Computed values

Ag6Zn3F14 (space group P3) was studied in r2SCAN shifted to the HSE06 gap, where its refractive index at long wavelengths equals 2.85, its electronic permittivity equals 8.13, its birefringence at long wavelengths equals 1.464, its birefringence at 589 nm equals 1.219, its onset of direct absorption at 1 per μm equals 0.79 eV and its calculated onset above band gap equals 0.00 eV. Within r2SCAN+rVV10, Ba6Sb3P (space group P2_1/c) is found to have a hole mass (along b) of 2.6 m_e, a hole mass (at 5° from a) of 3.4 m_e and a hole mass (at 5° from the normal to the ab plane) of 4.1 m_e. Within r2SCAN + SOC, hole-type charge carriers in pyrite-type NiAs2 (space group Pa-3) (remark: The undoped crystal's own electrons and holes change the coefficient by 10 μV/K or more up to 10²¹ per cm³ at 300 K, up to 10²¹ at 600 K and up to 10²¹ at 900 K, and the second set's often at heavier doping and lower temperature too. Those values hang on the overlap, and on giving electrons and holes the same relaxation time. r2SCAN can close a real gap. HSE06 gives these bands no gap) is found to have a highest power factor over relaxation time (300 K) of 13 ×10¹⁰ W/(m K² s), a highest power factor over relaxation time (600 K) of 33 ×10¹⁰ W/(m K² s) and a highest power factor over relaxation time (900 K) of 42 ×10¹⁰ W/(m K² s). Within r2SCAN meta-GGA, the titanium monosilicide–silicon(110) interface, with Be segregation is found to have an interface energy of 1.34 J/m². MoNiP (space group P-62m) was studied in r2SCAN meta-GGA, where its interband ε2 (3 eV) equals 19 and its interband ε2 (5 eV) equals 10. Pu2H2TeSe (space group P-3m1) was studied in HSE06 hybrid DFT, where its calculated least direct gap equals 0.93 eV. InBi3STe5 (space group Cm) was studied in HSE06 hybrid DFT, where its calculated band gap equals 1.3 eV. Within r2SCAN meta-GGA, MgIn2GeO6 (space group R3) is found to have an energy above hull of 42 meV/atom, a cohesive energy of 4.80 eV/atom and a density of 6.38 g/cm³.